DFT results

Cu₂FeAlO₄ in P-3m1 was studied in r2SCAN, where its volume of the conventional unit cell equals 81.18 Å³ and its number of atoms in the cell equals 8. ZnCd3O4 in Pmmm was studied in PBEsol, where its unit cell volume equals 97.19 Å³ and its number of formula units Z equals 1. FeCo₇ in P4/mmm was studied in MACE-MPA-0 (machine-learned potential), where its cell volume V (8 atoms) equals 88.55 Å³. Mo2SeTe3 in C2/m was studied in vdW-DF-C09, where its unit cell volume equals 578.8 Å³ and its number of atoms in the cell equals 24. LiAuTe in F-43m was studied in r2SCAN+rVV10, where its unit cell volume (12 atoms) equals 263.5 Å³. Within PBE, VMnN in I-4m2 (remark: doubtful) is found to have a volume of the unit cell (12 atoms) of 121.6 Å³ and a volume per atom of 10.13 Å³. Ti₂MoS₅Se in Cm was studied in r2SCAN+D3(BJ), where its volume of the unit cell (18 atoms) equals 340.2 Å³. Within r2SCAN, Au₂Sn₃ in C2/m is found to have a volume of the unit cell of 754.2 Å³ and a number of atoms in the cell of 30.